DFT results

r2SCAN gives Na2PtH4 in #139 a constant-volume heat capacity at 50 K of 31.5 J/(mol K), a constant-volume heat capacity at 100 K of 58.1 J/(mol K), a constant-volume heat capacity at 200 K of 84.0 J/(mol K), a constant-volume heat capacity at 298 K of 100.8 J/(mol K), a constant-volume heat capacity at 600 K of 133.0 J/(mol K) and a constant-volume heat capacity at 1000 K of 153.3 J/(mol K).
r2SCAN+rVV10 predicts that Ba2CdS3 in #62 has a constant-volume heat capacity at 50 K of 56.4 J/(mol K), a constant-volume heat capacity at 100 K of 102.6 J/(mol K), a constant-volume heat capacity at 200 K of 133.8 J/(mol K), a constant-volume heat capacity at 298 K of 142.2 J/(mol K), a constant-volume heat capacity at 600 K of 147.6 J/(mol K) and a constant-volume heat capacity at 1000 K of 148.8 J/(mol K).
r2SCAN gives ScSe2 in #12 a constant-volume heat capacity at 50 K of 24.3 J/(mol K), a constant-volume heat capacity at 100 K of 49.5 J/(mol K), a constant-volume heat capacity at 200 K of 66.3 J/(mol K), a constant-volume heat capacity at 298 K of 70.8 J/(mol K), a constant-volume heat capacity at 600 K of 73.8 J/(mol K) and a constant-volume heat capacity at 1000 K of 74.4 J/(mol K).
r2SCAN predicts that CoPd2Te2 in Ibam has a constant-volume heat capacity at 50 K of 49.5 J/(mol K), a constant-volume heat capacity at 100 K of 90.5 J/(mol K), a constant-volume heat capacity at 200 K of 113.5 J/(mol K), a constant-volume heat capacity at 298 K of 119.5 J/(mol K), a constant-volume heat capacity at 600 K of 123.5 J/(mol K) and a constant-volume heat capacity at 1000 K of 124.0 J/(mol K).
r2SCAN+rVV10 predicts that K4Ru2OCl10 in #139 has a constant-volume heat capacity at 50 K of 139 J/(mol K), a constant-volume heat capacity at 100 K of 260 J/(mol K), a constant-volume heat capacity at 200 K of 355 J/(mol K), a constant-volume heat capacity at 298 K of 386 J/(mol K), a constant-volume heat capacity at 600 K of 413 J/(mol K) and a constant-volume heat capacity at 1000 K of 420 J/(mol K).
r2SCAN predicts that Cu5Si in #65 has a constant-volume heat capacity at 50 K of 34.2 J/(mol K), a constant-volume heat capacity at 100 K of 89.4 J/(mol K), a constant-volume heat capacity at 200 K of 129.0 J/(mol K), a constant-volume heat capacity at 298 K of 139.8 J/(mol K), a constant-volume heat capacity at 600 K of 147.0 J/(mol K) and a constant-volume heat capacity at 1000 K of 148.8 J/(mol K).
r2SCAN predicts that Pt3Cd in #65 has a constant-volume heat capacity at 50 K of 44.4 J/(mol K), a constant-volume heat capacity at 100 K of 78.0 J/(mol K), a constant-volume heat capacity at 200 K of 93.6 J/(mol K), a constant-volume heat capacity at 298 K of 96.8 J/(mol K), a constant-volume heat capacity at 600 K of 99.2 J/(mol K) and a constant-volume heat capacity at 1000 K of 99.6 J/(mol K).
r2SCAN gives TiAuAl in P63/mmc a constant-volume heat capacity at 50 K of 22.2 J/(mol K), a constant-volume heat capacity at 100 K of 44.4 J/(mol K), a constant-volume heat capacity at 200 K of 63.3 J/(mol K), a constant-volume heat capacity at 298 K of 69.0 J/(mol K), a constant-volume heat capacity at 600 K of 73.2 J/(mol K) and a constant-volume heat capacity at 1000 K of 74.4 J/(mol K).
r2SCAN gives MnCoRhGa in F-43m a constant-volume heat capacity at 50 K of 19.2 J/(mol K), a constant-volume heat capacity at 100 K of 56.8 J/(mol K), a constant-volume heat capacity at 200 K of 85.2 J/(mol K), a constant-volume heat capacity at 298 K of 92.8 J/(mol K), a constant-volume heat capacity at 600 K of 98.0 J/(mol K) and a constant-volume heat capacity at 1000 K of 99.2 J/(mol K).
r2SCAN gives ScAuGe in P63mc a constant-volume heat capacity at 50 K of 26.1 J/(mol K), a constant-volume heat capacity at 100 K of 51.0 J/(mol K), a constant-volume heat capacity at 200 K of 67.2 J/(mol K), a constant-volume heat capacity at 298 K of 71.1 J/(mol K), a constant-volume heat capacity at 600 K of 73.8 J/(mol K) and a constant-volume heat capacity at 1000 K of 74.4 J/(mol K).
r2SCAN+rVV10 predicts that BSe in #166 has a constant-volume heat capacity at 50 K of 5.4 J/(mol K), a constant-volume heat capacity at 100 K of 15.4 J/(mol K), a constant-volume heat capacity at 200 K of 28.0 J/(mol K), a constant-volume heat capacity at 298 K of 35.6 J/(mol K), a constant-volume heat capacity at 600 K of 45.0 J/(mol K) and a constant-volume heat capacity at 1000 K of 48.0 J/(mol K).
r2SCAN gives RbCO2N4 in #15 a constant-volume heat capacity at 50 K of 40.8 J/(mol K), a constant-volume heat capacity at 100 K of 65.6 J/(mol K), a constant-volume heat capacity at 200 K of 92.8 J/(mol K), a constant-volume heat capacity at 298 K of 114.4 J/(mol K), a constant-volume heat capacity at 600 K of 158.4 J/(mol K) and a constant-volume heat capacity at 1000 K of 181.6 J/(mol K).